Calculated properties

crystal & symmetry & functional & density ρ [g/cc] & energy above the convex hull of competing phases [meV atom⁻¹] & E_coh [eV per atom] & total DOS at the Fermi energy [per eV per atom] \\
\hline
Hf2TaPt6 & Cmcm & DFT-r2SCAN & 18.82 & 31 & 7.11 & 0.30 \\